Crystal & Symmetry & Theory & Result \\
\hline
Mg2HgZn2Se5 & I-4m2 & the study of doping limits (r²SCAN+rVV10, against HSE06's band edges) & n-type doping limit below the conduction-band bottom 0.19 eV; p-type doping limit above the valence-band top -0.01 eV \\
tetragonal KNa2BN2 & I4/mmm, No. 139 & the study of doping limits (r²SCAN+rVV10, against HSE06's band edges) & n-type doping limit below the conduction-band bottom 0.21 eV; p-type doping limit above the valence-band top 0.56 eV; higher doping limit 0.56 eV \\